Ba3Mo2O8 [C2] was studied in r2SCAN+U, where its compression modulus equals 58 GPa.
Within PET-OMAD-S (machine-learned potential), Cu2AgIn [#59] is found to have a compression modulus of 111 GPa.